DFT results

Within r²SCAN+rVV10 and r²SCAN, tetragonal Cd4BeTe5 [I-4] (remark: signs depend on the cell's orientation) is found to have an e14 of 0.07 C m⁻², an e15 of 0.04 C m⁻², an e31 of 0.06 C m⁻² and an e36 of 0.07 C m⁻².

ZnGaON [Pca21] was studied in r2SCAN (remark: signs depend on the cell's orientation), where its e15 equals -0.38 C m⁻², its e24 equals -0.39 C m⁻², its e31 equals -0.58 C m⁻², its e32 equals -0.62 C m⁻² and its e33 equals 0.91 C m⁻².